We ran r2SCAN with HSE06 band edges on an Al dopant on a Si site in BaSiO3 in R-3m, #166 (6c position, (x, y, z) = (0, 0, 0.38)) (remark: further charges may be stable; Its formation energy is below zero at every Fermi level, so either the crystal takes up this defect in bulk, or a competing phase that would limit it isn't listed) and found that its emission bandwidth at 300 K for electron capture by a center of charge 0 is 0.81 eV.

When C6H8B2O4 in P-1, #2 is calculated with HSE06+BSE, the EB of the lowest-lying direct exciton is 1.619 eV, the lowest dipole-allowed exciton energy is 2.831 eV and the refractive index at λ = 589 nm from the Bethe–Salpeter equation is 1.872.

When P2/c GdTaO4(001) on P-4m2 Si3Ge(112) [diamond structure (110)] is calculated with r2SCAN+rVV10, the W_sep is 1.20 J/m^2, the shortest interatomic distance across the interface is 1.72 angstrom and the interface dipole barrier is -1.19 eV.

We ran r²SCAN on RuCo7 intermetallic in P-6m2, #187 and found that its calculated density is 9.560 g/cm³, its average nearest-neighbor distance ⟨dNN⟩ is 2.484 angstrom, its a is 5.024 angstrom, its cell length c is 4.082 angstrom and its average Ru-site bond length (12 nearest neighbors) is 2.517 angstrom.

We ran r²SCAN on CaAl11 intermetallic in I41/amd, #141 and found that its unscreened Drude plasma energy is 6.05 eV, its minimum Drude plasma frequency over polarization directions is 5.60 eV, its lowest plasmon energy ħω_pl is 14.64 eV, its plasmonic quality factor −ε1/ε2 at 633 nm is 1.7, its solar absorptivity of the opaque material is 14 % and its T_vis of a 10 nm film is 11 %.

We ran r²SCAN on cubic CuLaO3 and found that its distance to the convex hull is 18 meV per atom, its atomization energy per atom is 5.52 eV/atom and its calculated density is 7.34 g/cm³.

When Fm-3m LiI (110) on top of P-1 Mg2V2O7 (001) is calculated with r2SCAN+rVV10 with HSE06 band edges, the valence-band offset (LiI minus Mg2V2O7) is 2.57 eV and the conduction-band offset (LiI minus Mg2V2O7) is 3.31 eV.

We ran r2SCAN+U on MgMn2WO6 in P21/c and found that its ∂Eg/∂p is -13.0 meV/GPa, its computed slope of Eg versus the natural logarithm of volume is 2.07 eV, its computed aV (lowest direct gap) is 2.40 eV, its slope of ln(magnetic moment) vs. ln(volume) is 0.09 and its bulk modulus B is 159 GPa.

When FeCoAu4 intermetallic in Pm, #6 is calculated with BEEF-vdW, the computed energy band gap is 0.00 eV.

When YSc2GaN4 (yttrium scandium gallium nitride) in P1, #1 (P1 ordered phase, 50% dissimilar pairs) is calculated with HSE06, the calculated density is 5.350 g/cm³, the average nearest-neighbor distance ⟨dNN⟩ is 2.159 angstrom, the a is 5.530 angstrom, the b is 6.396 angstrom and the cell length c is 6.482 angstrom.

When Lu2ZrS5 in C2/m (temperature: 300) is calculated with Boltzmann equation in PET-MAD, on a structure that the potential relaxed and DFT didn't, the average κL at 300 K (MLIP, BTE) is 5.35 W/m-K, the largest eigenvalue of the κl tensor at 300 K (MLIP + BTE) is 7.96 W/m-K, the min. principal κL (300 K, BTE, MLIP) is 2.50 W/m-K, the lattice thermal conductivity anisotropy ratio κ_max/κ_min at 300 K (BTE, machine-learned potential) is 3.19, the mean phonon thermal conductivity κph at 300 K for isotopically pure material (Boltzmann transport, machine-learned force field) is 5.38 W/m-K and the average phonon linewidth as a percentage of frequency at 300 K from a BTE calculation with a machine learning potential (MLP) is 2.50 %.

When CuAuSn intermetallic in I4/mmm, #139 ((001) biaxial strain, ε = +1.5%) is calculated with HSE06, the lowest zone-center optical phonon frequency (negative if imaginary) is 37.50 1/cm.

We ran r2SCAN+rVV10 with HSE06 band edges on H in an interstitial position in Ag2GeTe2S in Cmc21, #36 and found that its charge-state transition level (1-/1+) referenced to the VBM is 0.27 eV and its charge-state transition level (1-/1+) under the CBM is 0.42 eV.

We ran r²SCAN on Bi2EuO4Cl in P4/mmm, #123 and found that its avg. Bader vol. (Eu) is 14.5 Å³, its avg. Bader vol. (Bi) is 20.1 Å³, its avg. Bader vol. (O) is 13.3 Å³ and its avg. Bader vol. (Cl) is 28.8 Å³.

When AgBO2 in I-42d is calculated with r²SCAN, the ∂Eg/∂p is 9.9 meV/GPa, the computed slope of Eg versus the natural logarithm of volume is -2.07 eV, the computed aV (lowest direct gap) is -2.34 eV and the bulk modulus B is 209 GPa.

When WSe2/SbI3 bilayer is calculated with r2SCAN+rVV10, the binding energy per unit area is 12.56 meV/Å², the interlayer spacing is 3.668 angstrom and the interfacial dipole step ΔV is 0.02 eV.

When the (110) surface of CuCrRhSe4 in Imma is calculated with r²SCAN, the γ_surf is 0.70 J/m^2.

We ran HSE06 with spin–orbit coupling on conduction electrons in ordered Mg0.75Cd0.125Zn0.125O in P4/mmm, #123 and found that its S (300 K, doping 1e+18 cm⁻³) is -353 μV/K, its S (300 K, doping 1e+19 cm⁻³) is -169 μV/K and its S (300 K, doping 1e+20 cm⁻³) is -47 μV/K.

We ran r²SCAN on Ru-99 Moessbauer spectrometry of ScZrNiRu intermetallic in F-43m, #216 and found that its Ru isomer shift δ (vs. Ru metal) is 0.19 mm/s, its Ru Mössbauer quadrupole coupling constant e²qQ is -0.01 mm/s, its principal component of the electric field gradient at the ruthenium site is -0.182 ×10²¹ V/m² and its EFG asymmetry (Ru) is 0.00.

We ran r²SCAN on ScZr2Sn in Cmcm and found that its volume-normalized absorption cross section of a small nanosphere in water (400–700 nm) is 16 μm²/μm³ and its volume-normalized absorption cross section of a small nanosphere in water (700–1350 nm) is 5.0 μm²/μm³.

When Fe3Ni5 intermetallic in R-3m, #166 ((0001) biaxial strain, ε = +1.6%) is calculated with MEAM (force field), the energy difference ΔE with respect to the unstrained lattice is 6.041 meV per atom and the direction-averaged in-plane stress σip (positive for tension) is 5.115 GPa.

We ran PBE0 on a Mg dopant on a Sc site complexed with a F dopant on an O site in cubic Sc2O3 (remark: a level of F_O–Mg_Sc(-2) may be missing) and found that its charge-state transition level (2-/0) referenced to the VBM is 6.00 eV.

When Rb3PaPu2Se6 (rubidium protactinium plutonium selenide) in C2/m, #12 is calculated with r2SCAN+rVV10, the per-atom electron population of the occupied Rb(4p) states is 6.0, the occupied Rb 4p band centre relative to EF is -12.54 eV, the per-atom electron population of the occupied Pa(6d) states is 2.4, the per-atom electron population of the occupied Pa(5f) states is 1.8, the occupied Pa 5f band centre relative to EF is -1.39 eV and the per-atom electron population of the occupied Pu(6d) states is 1.8.

We ran LDA on Sr3Ga2O6 (strontium gallium oxide) in R-3c, #167 (remark: doubtful: it includes the strain energy of another functional's geometry) and found that its ΔHf is -2.62 eV/atom.